Simulation summary

We ran PBEsol on trigonal Al4Fe3Mn2 [P-3m1] and found that its theoretical band gap is 0.0 eV.

We ran r2SCAN+rVV10 on CuAu-ordered GaAlAs2 [P-4m2] and found that its volume is 23 Å³ per atom.

We ran HSE06 on As_S in tetragonal DyCsS4 [P4/nbm] (remark: 4f levels left out) and found that its transition level above valence band (0/-1) is 0.63 eV and its transition level below conduction band (0/-1) is 1.36 eV.

When orthorhombic GaInSr2S5 [Cmc2_1] (at 300 K) is calculated with r2SCAN, the lattice thermal conductivity within one 100 nm grain (a) is 1.8 W/(m K), the lattice thermal conductivity within one 100 nm grain (b) is 0.60 W/(m K) and the lattice thermal conductivity within one 100 nm grain (c) is 0.83 W/(m K).

When monoclinic C7H13NO4 [Pc] is calculated with r2SCAN+rVV10 shifted to the HSE06 gap, the onset of direct absorption at 1 per μm is 6.64 eV, the theoretical onset above band gap is 0.03 eV, the onset of direct absorption at 10 per μm is 6.71 eV, the direct absorption at 589 nm is 0.00 per μm and the efficiency of an ideal solar cell 0.5 μm thick by direct absorption is 0.0 %.

We ran r2SCAN+rVV10 on monoclinic NbNa3Br7 [Cm] and found that its electron mass (along a) is 4.2 m_e and its electron mass (along b) is 8.7 m_e.

We ran r2SCAN on cubic RuFe4Ta [F-43m] and found that its net magnetic moment is 1.8 μB per atom.

When Fe4Al3Ge [Pmmm] is calculated with r2SCAN, the net magnetic moment is 0.0 μB per atom.